We ran r²SCAN on a (10-10) slab of wurtzite BP (16.5 Å film) and found that its E_vac − E_CBM is 4.42 eV.
When a (101) slab of distorted infinite-layer CaFeO2 (top layer O, then Fe, from the bulk band edges) is calculated with r2SCAN+U, the E_vac − E_CBM is 2.52 eV.
When a (100) slab of AgZn2GaS4 in No. 121 (5.5 Å film) is calculated with r²SCAN, the E_vac − E_CBM is 4.20 eV.
We ran r²SCAN on the (110) surface of Mg2PdO4 in Cmmm (ending in half a plane of Mg over 2 O, from the bulk band edges) and found that its E_vac − E_CBM is 1.64 eV.
When a (100) slab of AcZn2VN4 in No. 121 (5.3 Å film) is calculated with BEEF-vdW, the E_vac − E_CBM is 4.31 eV.
When a 2D sheet of NbSe2Cl2 (+1% uniaxial strain in its plane, at right angles to a shortest lattice vector) is calculated with HSE06, the E_vac − E_CBM is 3.78 eV.
When a (100) slab of Ba2TiSe4 in No. 139 (12.3 Å film) is calculated with r2SCAN+SOC (remark: doubtful: the cell's symmetry or starting geometry may have kept it from a lower structure), the E_vac − E_CBM is 4.27 eV.
We ran r²SCAN on the (100) surface of Si2ON2 in Cmc21 (ending in half a plane of O over Si, from the bulk band edges) and found that its E_vac − E_CBM is 4.96 eV.
We ran HSE06 on a (010) slab of beta-BaV2(P2O7)2 (top layer half a plane of Ba, then O, from the bulk band edges) and found that its E_vac − E_CBM is 2.56 eV.
When a (20-1) slab of monoclinic GeAs (top layer As, then 2 As, from the bulk band edges) is calculated with r2SCAN+rVV10, the E_vac − E_CBM is 4.13 eV.
We ran r²SCAN on the (0001) surface of Ba3Ta2O8 in R-3m (ending in Ba over 3 O, from the bulk band edges) and found that its E_vac − E_CBM is -0.46 eV.
We ran r²SCAN on a (10-14) slab of SrZr(BO3)2 in No. 148 (top layer O, then O and SrZrB2O2, from the bulk band edges) and found that its E_vac − E_CBM is 1.69 eV.
When a (010) slab of Ca2MnTaO6 in No. 11 (top layer 2 O, then MnTa, from the bulk band edges) is calculated with r2SCAN+U, the E_vac − E_CBM is 4.27 eV.
We ran r²SCAN on the (001) surface of Si2BP in I-42d (ending in half a plane of BP over 2 Si, from the bulk band edges) and found that its E_vac − E_CBM is 4.71 eV.
When a (010) slab of beta-TeO2 in No. 61 (top layer O, then Te, O and O, from the bulk band edges) is calculated with HSE06, the E_vac − E_CBM is 3.59 eV.
We ran r2SCAN+rVV10 on a (111) slab of TeSe2 in No. 12 (top layer half a plane of TeSe2, then TeSe2, from the bulk band edges) and found that its E_vac − E_CBM is 4.21 eV.